| Crystal | Space group | Functional | Result |
|---|---|---|---|
| Ni₄Au₂Si₇ | C2/m, #12 | DFT-r2SCAN | worst-axis resistivity scaling figure of merit ρ0 × λ 59.1 ×10⁻¹⁶ Ω m² |
| MnPt₅Cu₂ | I4/mmm, #139 | DFT-r2SCAN | worst-axis resistivity scaling figure of merit ρ0 × λ 19.7 ×10⁻¹⁶ Ω m²; charge-current spin polarization Pj 33 % |
| MnRhTeO₆ | P-31c, #163 | r2SCAN+U | worst-axis resistivity scaling figure of merit ρ0 × λ 58.6 ×10⁻¹⁶ Ω m²; charge-current spin polarization Pj 100 % |
| WMnP | Pnma, #62 | DFT-r2SCAN | worst-axis resistivity scaling figure of merit ρ0 × λ 29.7 ×10⁻¹⁶ Ω m² |
| Ni₂MnAl | P4/mmm, #123 | DFT-r2SCAN | worst-axis resistivity scaling figure of merit ρ0 × λ 14.6 ×10⁻¹⁶ Ω m²; charge-current spin polarization Pj 37 % |
| ordered CaAg₂Ga₀.₅Al₁.₅ | P-4m2, #115 | DFT-r2SCAN | worst-axis resistivity scaling figure of merit ρ0 × λ 21.9 ×10⁻¹⁶ Ω m² |
| Sr₂Pd₃AgAl₄ | P-4m2, #115 | DFT-r2SCAN | worst-axis resistivity scaling figure of merit ρ0 × λ 22.8 ×10⁻¹⁶ Ω m² |
| Ca₃CuAl₄ | Pmmn, #59 | DFT-r2SCAN | worst-axis resistivity scaling figure of merit ρ0 × λ 136 ×10⁻¹⁶ Ω m² |